ScV2GeB4 (space group P3m1) was studied in r2SCAN, where its density equals 5.28 g/cm³, its cohesive energy equals 5.99 eV/atom and its states at Fermi level equals 0.43 per eV per atom.

Ba3VO3(BO3) (space group P-1) was studied in r2SCAN+U, where its density equals 4.82 g/cm³.